Crystal	Space group	System	Functional	Result
GdNiP	P6̄m2, no. 187	-	r2SCAN meta-GGA	bulk modulus K 128 GPa
L12 YIn₃	-	under biaxial strain of -3% in the (001) plane	DFT (PBEsol)	D_calc 7.852 g/cc; average nearest-neighbor distance 3.131 Å; minimum first-shell coordination distance d_min of In 3.131 Å; d_max from In to its first coordination shell 3.219 Å; lattice strain perpendicular to the (001) planes 2.354 %